orthorhombic CeZn3As3 (space group #40) by r²SCAN → Zn–As nearest-neighbor distance 2.39 angstrom, Ce–As nearest-neighbor distance 3.00 angstrom
TaNb6Rh2 (space group C2/m) by r²SCAN → nearest-neighbour Nb–Nb distance 2.77 angstrom, Ta–Rh nearest-neighbor distance 2.77 angstrom
Sr2Rh4GaSb3 (space group P-4m2) by r²SCAN → Rh–Ga nearest-neighbor distance 2.59 angstrom, Rh–Sb nearest-neighbor distance 2.59 angstrom, Sr–Rh nearest-neighbor distance 3.40 angstrom
trigonal CsCu2NiCl8 (space group #147) by r2SCAN+U+rVV10 → Cu–Cl nearest-neighbor distance 2.18 angstrom, Ni–Cl nearest-neighbor distance 2.38 angstrom, Cs–Cl nearest-neighbor distance 3.57 angstrom
orthorhombic Pa(PO4)F2 (space group #59) by r2SCAN+rVV10 → P–O nearest-neighbor distance 1.53 angstrom, Pa–F nearest-neighbor distance 2.04 angstrom
stannite-type Cu2MnGeTe4 by r2SCAN+rVV10 → Cu–Te nearest-neighbor distance 2.55 angstrom, Ge–Te nearest-neighbor distance 2.63 angstrom, Mn–Te nearest-neighbor distance 2.72 angstrom
tetragonal YPt9Sn2 (space group #123) by r²SCAN → Pt–Sn nearest-neighbor distance 2.82 angstrom, nearest-neighbour Pt–Pt distance 2.83 angstrom, Y–Pt nearest-neighbor distance 2.87 angstrom
rhombohedral CaAcPTe (space group #160) by r2SCAN+rVV10 → Ac–P nearest-neighbor distance 3.03 angstrom, Ca–P nearest-neighbor distance 3.04 angstrom, Ca–Te nearest-neighbor distance 3.20 angstrom
orthorhombic RaEu2NiO5 (space group #71) by r2SCAN+U → Ni–O nearest-neighbor distance 1.92 angstrom, Eu–O nearest-neighbor distance 2.33 angstrom, Ra–O nearest-neighbor distance 2.95 angstrom
rhombohedral BaCa2Zn2Sn2 (space group #166) by r²SCAN → Ca–Zn nearest-neighbor distance 2.91 angstrom, Zn–Sn nearest-neighbor distance 2.96 angstrom, Ba–Sn nearest-neighbor distance 3.67 angstrom
orthorhombic La2Ti2O7 (space group #36) by r²SCAN → Ti–O nearest-neighbor distance 1.78 angstrom, La–O nearest-neighbor distance 2.42 angstrom
monoclinic Li4Cr3Sn5O16 (space group #8) by r2SCAN+U → Li–O nearest-neighbor distance 1.78 angstrom, Cr–O nearest-neighbor distance 1.98 angstrom, Sn–O nearest-neighbor distance 2.03 angstrom
orthorhombic Ca28Ga11 (space group #44) by r²SCAN → Ca–Ga nearest-neighbor distance 3.02 angstrom
Ba8IrPd3 (space group C222) by r²SCAN → Ba–Ir nearest-neighbor distance 3.04 angstrom, Ba–Pd nearest-neighbor distance 3.17 angstrom
Rh5Ga2As (space group Pbam) by r²SCAN → Rh–As nearest-neighbor distance 2.40 angstrom, Rh–Ga nearest-neighbor distance 2.47 angstrom
cubic Ag3AlF6 (space group #225) by r²SCAN → Al–F nearest-neighbor distance 1.79 angstrom, Ag–F nearest-neighbor distance 2.32 angstrom
Ni2Fe3Sn(PO4)6 (space group R3) by r²SCAN → P–O nearest-neighbor distance 1.51 angstrom, Fe–O nearest-neighbor distance 1.90 angstrom, Sn–O nearest-neighbor distance 1.98 angstrom, Ni–O nearest-neighbor distance 2.06 angstrom
monoclinic K2Tc3Se6 (space group #15) by r²SCAN → nearest-neighbour Se–Se distance 2.42 angstrom, Tc–Se nearest-neighbor distance 2.48 angstrom, K–Se nearest-neighbor distance 3.20 angstrom
trigonal CaBiSbO6 (space group #163) by r²SCAN → Sb–O nearest-neighbor distance 2.00 angstrom, Bi–O nearest-neighbor distance 2.11 angstrom, Ca–O nearest-neighbor distance 2.41 angstrom
rhombohedral Rb3La3UTe8 (space group #166) by r2SCAN+rVV10 → U–Te nearest-neighbor distance 3.10 angstrom, La–Te nearest-neighbor distance 3.23 angstrom, Rb–Te nearest-neighbor distance 3.64 angstrom
monoclinic CaAu2(SO4)4 (space group #12) by r²SCAN → S–O nearest-neighbor distance 1.44 angstrom, Au–O nearest-neighbor distance 2.00 angstrom, Ca–O nearest-neighbor distance 2.44 angstrom
rhombohedral Na4ZnNp3N8 (space group #166) by r²SCAN → Np–N nearest-neighbor distance 2.15 angstrom, Zn–N nearest-neighbor distance 2.35 angstrom, Na–N nearest-neighbor distance 2.50 angstrom
monoclinic Cs3RbPu2Br9 (space group #12) by r2SCAN+rVV10 → Pu–Br nearest-neighbor distance 2.85 angstrom, Rb–Br nearest-neighbor distance 3.22 angstrom, Cs–Br nearest-neighbor distance 3.69 angstrom
tetragonal Li2GdTmF8 (space group #82) by r²SCAN → Li–F nearest-neighbor distance 1.89 angstrom, Tm–F nearest-neighbor distance 2.20 angstrom, Gd–F nearest-neighbor distance 2.28 angstrom
C6H4N2O7U (space group P212121) by r2SCAN+rVV10 → O–H nearest-neighbor distance 0.99 angstrom, C–H nearest-neighbor distance 1.08 angstrom, C–O nearest-neighbor distance 1.24 angstrom, C–N nearest-neighbor distance 1.32 angstrom, U–O nearest-neighbor distance 1.77 angstrom
orthorhombic CsCoO2 (space group #64) by r2SCAN+U → Co–O nearest-neighbor distance 1.80 angstrom, Cs–O nearest-neighbor distance 3.07 angstrom
monoclinic CaPb2IrO6 (space group #14) by r²SCAN → Ir–O nearest-neighbor distance 1.91 angstrom, Ca–O nearest-neighbor distance 2.30 angstrom, Pb–O nearest-neighbor distance 2.47 angstrom
hexagonal Ba5Al5Pb (space group #187) by r²SCAN → nearest-neighbour Al–Al distance 2.71 angstrom, Ba–Al nearest-neighbor distance 3.51 angstrom, Ba–Pb nearest-neighbor distance 3.51 angstrom
orthorhombic AuHI (space group #69) by r2SCAN+rVV10 → Au–H nearest-neighbor distance 1.73 angstrom, Au–I nearest-neighbor distance 2.73 angstrom
orthorhombic LaZnAl (space group #62) by r²SCAN → Zn–Al nearest-neighbor distance 2.64 angstrom, La–Zn nearest-neighbor distance 3.15 angstrom
tetragonal YbMo2Al4 (space group #139) by r²SCAN → nearest-neighbour Al–Al distance 2.62 angstrom, nearest-neighbour Mo–Mo distance 2.65 angstrom, Yb–Al nearest-neighbor distance 2.90 angstrom
rhombohedral Li4CePu3S8 (space group #166) by r²SCAN → Li–S nearest-neighbor distance 2.76 angstrom, Pu–S nearest-neighbor distance 2.79 angstrom, Ce–S nearest-neighbor distance 2.83 angstrom